Computed values

- CsKNb₂O₆ (R3m, rhombohedral): DFT (r2SCAN) (remark: without LO-TO splitting) highest optical phonon frequency at Γ 856 cm^-1